First-principles data

Tb2Ti3Si4 [P41212] by r²SCAN -> T_C (4f magnetic moments excluded) 108 K, mean-field ordering temperature excluding 4f moments 134 K, Curie–Weiss temperature excluding 4f moments 134 K, spin-wave bandwidth 64 meV